Calculated properties

Within r2SCAN meta-GGA, Pd21Mn11 in P4/mmm is found to have a bulk modulus B of 152 GPa.
Within HSE06 hybrid DFT, the neutral lithium interstitial (Li_i) in Ta2O5 in Cmmm (28-atom cell) is found to have a theoretical widest gap in the density of states around EF of 3.550 eV and a theoretical HOMO-LUMO gap of 0.000 eV. Measurements on undoped Ta2O5 (phase not stated) find a band gap of 4.2 eV (300 K).
Within rev-vdW-DF2, Hf3SnSe8 in P2/m is found to have a theoretical VBM–CBM gap of 0.0 eV.
Within rVV10, a nanosheet of BiSc2SbTe6 in Pm (1 layer) (remark: doubtful) is found to have a CBM depth below vacuum of 3.7 eV.